{"formula": "monoclinic AlGaS2Te", "sg": "#9", "xc": "r²SCAN", "cell volume V (Z = 4) [Å³]": 516.0}
{"formula": "SrV2O6", "sg": "Pnma", "xc": "r2SCAN+U", "volume of the unit cell [Å³]": 449.6, "number of formula units Z": 4}
{"formula": "Cd2ZnTe3", "sg": "P-3m1", "xc": "vdW-DF-cx", "conventional cell volume (Z = 1) [Å³]": 157.9}
{"formula": "rhombohedral ordered Cd0.5Zn0.5S", "sg": "#166", "xc": "LDA", "cell volume V (hexagonal axes, 12 atoms) [Å³]": 207.8, "volume per atom [Å³]": 17.32}
{"formula": "tetragonal Sc2Bi", "sg": "#129", "xc": "r²SCAN", "unit cell volume (6 atoms) [Å³]": 147.2}
{"formula": "orthorhombic Ag3NbSe2Te2", "sg": "#42", "xc": "r2SCAN+rVV10+SOC", "unit cell volume [Å³]": 829.1, "number of formula units Z": 4}
{"formula": "triclinic CsSnTe2S", "sg": "#1", "xc": "GGA-PBEsol", "cell volume (10 atoms) [Å³]": 371.5}
{"formula": "Co2PtPd", "sg": "Pmmm", "xc": "SevenNet-0 (machine-learned potential)", "conventional cell volume (Z = 1) [Å³]": 53.90}
{"formula": "trigonal barium manganese tantalate", "sg": "#164", "xc": "r²SCAN", "volume of the conventional unit cell [Å³]": 210.3, "number of formula units Z": 1}
{"formula": "orthorhombic Cu2Hf2O5", "sg": "#71", "xc": "r²SCAN", "unit cell volume (Z = 2) [Å³]": 223.6, "volume per atom [Å³]": 12.42}
{"formula": "Sc2HfGa", "sg": "P4/mmm", "xc": "r2SCAN+SOC", "cell volume [Å³]": 83.73, "number of formula units Z": 1}
{"formula": "triclinic RuGa15Bi8P8", "sg": "#1", "xc": "HSEsol", "unit cell volume [Å³]": 782.4, "number of atoms in the cell": 32}
{"formula": "rhombohedral perovskite praseodymium orthoaluminate", "xc": "PBEsol+U", "remark": "doubtful: the run may have ended in a false, metastable or unconverged electronic or spin state", "cell volume V (hexagonal axes) [Å³]": 319.4, "number of atoms in the cell": 30}
{"formula": "hexagonal iron germanium telluride", "sg": "#194", "xc": "r²SCAN", "volume of the unit cell (12 atoms) [Å³]": 243.2}
{"formula": "Sc3Cu", "sg": "Pnma", "xc": "r²SCAN", "unit cell volume [Å³]": 334.4, "number of formula units Z": 4}
{"formula": "TaW3Mo8", "sg": "Immm", "xc": "r²SCAN", "cell volume (24 atoms) [Å³]": 380.8}
{"formula": "monoclinic InGaAl2AsSb3", "sg": "#6", "xc": "MACE-MPA-0 (machine-learned potential)", "unit cell volume [Å³]": 237.0, "number of formula units Z": 1}
{"formula": "tetragonal RbNa2BN2", "sg": "#139", "xc": "GGA-PBEsol", "conventional cell volume (Z = 2) [Å³]": 188.4}
{"formula": "NaInBr2", "sg": "R-3m", "xc": "r2SCAN+rVV10", "volume of the unit cell (hexagonal axes) [Å³]": 362.2, "number of atoms in the cell": 12, "volume per atom [Å³]": 30.18}
{"formula": "W5VN6", "sg": "P3m1", "xc": "GGA-PBEsol", "unit cell volume (Z = 1) [Å³]": 136.3}
{"formula": "hexagonal vanadium diboride", "sg": "#194", "xc": "r²SCAN", "volume of the unit cell (12 atoms) [Å³]": 99.36}
{"formula": "wurtzite cadmium(II) telluride", "xc": "LDA", "volume of the unit cell [Å³]": 132.8, "number of formula units Z": 2}
{"formula": "BaRhO3", "sg": "P63/mmc", "xc": "GGA-PBE", "unit-cell volume (10 atoms) [Å³]": 147.0, "volume per atom [Å³]": 14.70}
{"formula": "tetragonal Ti2ZnB2", "sg": "#127", "xc": "r²SCAN", "unit cell volume (10 atoms) [Å³]": 110.0, "volume per atom [Å³]": 11.00}